Simulation summary

We ran r2SCAN on santarosaite (copper(II) metaborate) and found that its elastic constant C11 is 388 GPa, its elastic constant C12 is 100 GPa, its elastic constant C13 is 107 GPa, its elastic constant C33 is 312 GPa, its elastic constant C44 is 112 GPa and its elastic constant C66 is 92.5 GPa.
When monoclinic K₂NaCoC₆N₆ in P2₁/c, No. 14 is calculated with r2SCAN, the elastic constant C44 is 8.5 GPa, the elastic constant C55 is 5.9 GPa, the elastic constant C66 is 11.3 GPa, the elastic constant C15 is 0.3 GPa, the elastic constant C25 is 1.6 GPa and the elastic constant C35 is 0.0 GPa.
When tetragonal AlZn₂Ag₉ in P4/mmm, No. 123 is calculated with r2SCAN, the elastic constant C11 is 124 GPa, the elastic constant C12 is 99.1 GPa, the elastic constant C13 is 96.9 GPa, the elastic constant C33 is 126 GPa, the elastic constant C44 is 51.0 GPa and the elastic constant C66 is 50.2 GPa.
We ran r2SCAN+U+rVV10 on VMoO5 in Cm and found that its elastic constant C46 is 1.0 GPa.
When tetragonal LaCaSb in I4/mmm, No. 139 is calculated with r2SCAN+rVV10, the elastic constant C11 is 84.5 GPa, the elastic constant C12 is 37.9 GPa, the elastic constant C13 is 23.9 GPa, the elastic constant C33 is 122 GPa, the elastic constant C44 is 26.2 GPa and the elastic constant C66 is 52.9 GPa.
We ran r2SCAN+rVV10 on monoclinic Mg₃(PO₄)₂·8H₂O in C2/m, No. 12 and found that its elastic constant C44 is 29.3 GPa, its elastic constant C55 is 54.4 GPa, its elastic constant C66 is 20.8 GPa, its elastic constant C15 is 14.8 GPa, its elastic constant C25 is -2.7 GPa and its elastic constant C35 is 5.9 GPa.
When triclinic C₁₀H₂₂ (decane) in P1̄, No. 2 is calculated with r2SCAN+rVV10, the elastic constant C45 is -0.4 GPa, the elastic constant C46 is 0.4 GPa and the elastic constant C56 is 0.3 GPa.
We ran r2SCAN on tetragonal Ru₂FeTi₃ in P4/mmm, No. 123 and found that its elastic constant C11 is 406 GPa, its elastic constant C12 is 95.0 GPa, its elastic constant C13 is 98.0 GPa, its elastic constant C33 is 411 GPa, its elastic constant C44 is 82.8 GPa and its elastic constant C66 is 88.3 GPa.
When Ba8PdAgAu2 in P2/m is calculated with r2SCAN, the elastic constant C11 is 21.5 GPa, the elastic constant C12 is 9.7 GPa, the elastic constant C13 is 13.2 GPa, the elastic constant C22 is 26.1 GPa, the elastic constant C23 is 14.5 GPa and the elastic constant C33 is 26.2 GPa.
When orthorhombic NbSr₃As₃O in Pnma, No. 62 is calculated with r2SCAN+rVV10, the elastic constant C11 is 98.8 GPa, the elastic constant C12 is 24.2 GPa, the elastic constant C13 is 19.4 GPa, the elastic constant C22 is 112 GPa, the elastic constant C23 is 32.2 GPa and the elastic constant C33 is 83.1 GPa.
When orthorhombic Ti₄GeN₂ in Cmcm, No. 63 is calculated with r2SCAN, the elastic constant C11 is 325 GPa, the elastic constant C12 is 146 GPa, the elastic constant C13 is 137 GPa, the elastic constant C22 is 295 GPa, the elastic constant C23 is 143 GPa and the elastic constant C33 is 342 GPa.
We ran r2SCAN on tetragonal Pt₃RhCa₂Si₄ in P4̄m2, No. 115 and found that its elastic constant C11 is 214 GPa, its elastic constant C12 is 98.2 GPa, its elastic constant C13 is 115 GPa, its elastic constant C33 is 226 GPa, its elastic constant C44 is 68.7 GPa and its elastic constant C66 is 67.2 GPa.
We ran r2SCAN on NiPd2Cu6 in C2/m and found that its elastic constant C11 is 210 GPa, its elastic constant C12 is 155 GPa, its elastic constant C13 is 147 GPa, its elastic constant C22 is 209 GPa, its elastic constant C23 is 149 GPa and its elastic constant C33 is 219 GPa.
When Ba2Mg2As2O in C2/m is calculated with r2SCAN, the elastic constant C46 is 5.1 GPa.
We ran r2SCAN on monoclinic Sc₂O₅Se in P2₁/c, No. 14 and found that its elastic constant C44 is 55.9 GPa, its elastic constant C55 is 52.7 GPa, its elastic constant C66 is 45.3 GPa, its elastic constant C15 is 14.6 GPa, its elastic constant C25 is 5.7 GPa and its elastic constant C35 is -2.0 GPa.
We ran r2SCAN on monoclinic Pd₃Ca₂Si₂ in C2/m, No. 12 and found that its elastic constant C11 is 115 GPa, its elastic constant C12 is 52.0 GPa, its elastic constant C13 is 30.2 GPa, its elastic constant C22 is 127 GPa, its elastic constant C23 is 56.6 GPa and its elastic constant C33 is 155 GPa.
When tetragonal Ga₄Ru₅Nb in P4/mmm, No. 123 is calculated with r2SCAN, the elastic constant C11 is 364 GPa, the elastic constant C12 is 162 GPa, the elastic constant C13 is 160 GPa, the elastic constant C33 is 368 GPa, the elastic constant C44 is 102 GPa and the elastic constant C66 is 119 GPa.
We ran r2SCAN on cubic InCu₂Mg in Fm3̄m, No. 225 and found that its elastic constant C11 is 118 GPa, its elastic constant C12 is 82.2 GPa and its elastic constant C44 is 77.5 GPa.
We ran r2SCAN on paralstonite Ba₀.₅Ca₀.₅CO₃ and found that its elastic constant C11 is 127 GPa, its elastic constant C12 is 62.1 GPa, its elastic constant C13 is 39.3 GPa, its elastic constant C33 is 82.0 GPa, its elastic constant C44 is 23.6 GPa and its elastic constant C14 is -3.3 GPa.
We ran r2SCAN on monoclinic Mg₂Sr₃P₄ in C2/m, No. 12 and found that its elastic constant C11 is 115 GPa, its elastic constant C12 is 24.0 GPa, its elastic constant C13 is 20.0 GPa, its elastic constant C22 is 107 GPa, its elastic constant C23 is 35.0 GPa and its elastic constant C33 is 96.5 GPa.
We ran r2SCAN on monoclinic MnMg₄S₅ in C2/m, No. 12 and found that its elastic constant C11 is 157 GPa, its elastic constant C12 is 41.9 GPa, its elastic constant C13 is 43.7 GPa, its elastic constant C22 is 155 GPa, its elastic constant C23 is 45.1 GPa and its elastic constant C33 is 153 GPa.
We ran r2SCAN on trigonal ordered Mg₀.₅Hg₀.₅S in P3m1, No. 156 and found that its elastic constant C11 is 82.8 GPa, its elastic constant C12 is 50.1 GPa, its elastic constant C13 is 42.0 GPa, its elastic constant C33 is 94.0 GPa, its elastic constant C44 is 14.6 GPa and its elastic constant C14 is 0.0 GPa.
When rhombohedral Nb₂Li₁₆ON₈ in R3̄, No. 148 is calculated with r2SCAN, the elastic constant C15 is 21.3 GPa.
We ran r2SCAN on monoclinic ordered YAgSe₀.₅S₁.₅ in Cm, No. 8 and found that its elastic constant C46 is -1.1 GPa.
We ran r2SCAN on orthorhombic TaYLa₂O₇ in Cmcm, No. 63 and found that its elastic constant C11 is 186 GPa, its elastic constant C12 is 93.3 GPa, its elastic constant C13 is 104 GPa, its elastic constant C22 is 280 GPa, its elastic constant C23 is 120 GPa and its elastic constant C33 is 298 GPa.
When monoclinic Bi₅La₆Te in C2/m, No. 12 is calculated with r2SCAN+rVV10, the elastic constant C11 is 93.9 GPa, the elastic constant C12 is 28.0 GPa, the elastic constant C13 is 41.6 GPa, the elastic constant C22 is 94.3 GPa, the elastic constant C23 is 41.9 GPa and the elastic constant C33 is 80.1 GPa.
We ran r2SCAN on tetragonal Ag₄TiSc in P4/mmm, No. 123 and found that its elastic constant C11 is 124 GPa, its elastic constant C12 is 118 GPa, its elastic constant C13 is 79.0 GPa, its elastic constant C33 is 176 GPa, its elastic constant C44 is 58.5 GPa and its elastic constant C66 is 93.1 GPa.
We ran r2SCAN on orthorhombic SnCuZr in Pnma, No. 62 and found that its elastic constant C44 is 68.6 GPa, its elastic constant C55 is 73.9 GPa and its elastic constant C66 is 77.9 GPa.
When tetragonal Al₃AgNi₂ in P4/mmm, No. 123 is calculated with r2SCAN, the elastic constant C11 is 217 GPa, the elastic constant C12 is 105 GPa, the elastic constant C13 is 126 GPa, the elastic constant C33 is 155 GPa, the elastic constant C44 is 88.4 GPa and the elastic constant C66 is 98.8 GPa.
When orthorhombic Ir₆NbTi₅ in Immm, No. 71 is calculated with r2SCAN, the elastic constant C11 is 365 GPa, the elastic constant C12 is 173 GPa, the elastic constant C13 is 201 GPa, the elastic constant C22 is 411 GPa, the elastic constant C23 is 186 GPa and the elastic constant C33 is 357 GPa.
We ran r2SCAN on Ca2Zn4Ga3Sn in P-4m2 and found that its elastic constant C11 is 104 GPa, its elastic constant C12 is 28.9 GPa, its elastic constant C13 is 48.0 GPa, its elastic constant C33 is 108 GPa, its elastic constant C44 is 28.1 GPa and its elastic constant C66 is 33.5 GPa.
We ran r2SCAN on rhombohedral AlZn₃Mg₂ in R3̄m, No. 166 and found that its elastic constant C11 is 113 GPa, its elastic constant C12 is 51.2 GPa, its elastic constant C13 is 48.8 GPa, its elastic constant C33 is 121 GPa, its elastic constant C44 is 25.8 GPa and its elastic constant C14 is 6.1 GPa.